Computed values

## Sc2HfZr6 [#12]
r2SCAN results
volume of the conventional unit cell (18 atoms): 423.2 Å³

## CdZnTe2 [#160]
PBEsol results
cell volume (hexagonal axes): 369.0 Å³
number of formula units Z: 3
volume per atom: 30.75 Å³

## CsLaS2O8 [#164]
SevenNet-0 (machine-learned potential) results
unit cell volume: 245.1 Å³
number of formula units Z: 1
volume per atom: 20.42 Å³

## BaLaCuS3 [Cmcm]
PBEsol results
cell volume V (Z = 4): 578.7 Å³

## U2MnC3 [#71]
r2SCAN results
volume of the unit cell: 159.6 Å³
number of atoms in the cell: 12
volume per atom: 13.30 Å³

## Rh3Cu [#166]
PBEsol results
unit-cell volume (hexagonal axes, Z = 3): 157.0 Å³

## Ca2RhF8 [C2/m]
HSE06 results
volume of the unit cell (22 atoms): 300.3 Å³

## Fe2(HPO3)F2 [Pnma]
r2SCAN+U results
cell volume V: 406.1 Å³
number of formula units Z: 4

## V2Pt3 [#12]
r2SCAN+D4 results
cell volume V (Z = 4): 289.6 Å³

## PtCu2 [P-3m1]
mBEEF results
cell volume V (Z = 1): 38.10 Å³

## YAg2ScH8 [#82]
PET-MAD-S 1.6 (machine-learned potential) results
unit cell volume (24 atoms): 248.8 Å³

## BiTi2SbO6 [#8]
PET-OMat-S (machine-learned potential) results
volume of the unit cell: 280.3 Å³
number of formula units Z: 2

## Mg2Cd6Se4Te3S [#8]
MACE-MPA-0+D3(BJ) (machine-learned potential) results
volume of the conventional unit cell: 963.9 Å³
number of formula units Z: 2
volume per atom: 30.12 Å³

## La5CoPb3 [#193]
r2SCAN results
cell volume V: 579.4 Å³
number of atoms in the cell: 18
volume per atom: 32.19 Å³

## Y3Rh2Ge3 [Cmcm]
PBEsol results
unit cell volume: 623.4 Å³
number of formula units Z: 4

## FePd5Au2 [#139]
r2SCAN results
volume of the conventional unit cell (Z = 2): 245.0 Å³
volume per atom: 15.31 Å³

## 15R-zinc(II) sulfide [#160]
PET-OMat-S (machine-learned potential) results
conventional cell volume (hexagonal axes): 606.5 Å³
number of formula units Z: 15

## MoV3C4 [#25]
vdW-DF-C09 results
cell volume V (8 atoms): 92.92 Å³

## Y3Zr2N4 [#12]
r2SCAN results
unit-cell volume (Z = 2): 275.8 Å³

## Ba2Pd4PGe3 [#99]
PET-OMat-S (machine-learned potential) results
unit cell volume (10 atoms): 211.8 Å³
volume per atom: 21.18 Å³

## cubic Laves phase LuFe2
PET-OMATPES (a learned potential that was trained on r2SCAN), at its own relaxed structure and not DFT's results
unit cell volume (Z = 8): 373.0 Å³

## RhSn2 [#140]
r2SCAN results
conventional cell volume: 236.4 Å³
number of formula units Z: 4

## NbIBr3 [Immm]
r2SCAN+rVV10 results
cell volume V (Z = 4): 619.6 Å³

## TlIn2GaSe4 [#23]
r2SCAN+rVV10 results
conventional cell volume (Z = 2): 426.1 Å³
volume per atom: 26.63 Å³

## rubidium fluoride [#160]
PBEsol results
unit cell volume (hexagonal axes, Z = 6): 263.9 Å³
volume per atom: 21.99 Å³

## cubic Laves phase lanthanum dialuminide [#227]
r2SCAN results
conventional cell volume: 535.4 Å³
number of atoms in the cell: 24

## Ni5Pt3Si4 [#121]
PET-OMat-S (machine-learned potential) results
cell volume: 329.9 Å³
number of atoms in the cell: 24

## MgLu2GeO6 [#146]
r2SCAN results
unit cell volume (hexagonal axes): 332.4 Å³
number of atoms in the cell: 30
volume per atom: 11.08 Å³

## BaAgCuSb2 [#129]
PET-OMat-S (machine-learned potential) results
volume of the conventional unit cell: 256.5 Å³
number of atoms in the cell: 10

## K3AgMn2Cl9 [#164]
r2SCAN+U+rVV10 results
volume of the unit cell: 374.7 Å³
number of atoms in the cell: 15

## Cu6Pb [#166]
r2SCAN-L results
unit cell volume (hexagonal axes): 303.1 Å³
number of atoms in the cell: 21

## La2PdGa3 [#69]
r2SCAN results
unit-cell volume (48 atoms): 1128 Å³